DFT results

Pb3Mg3SSe5 [#156]
functional: TPSS
average electron effective mass: 0.33 m₀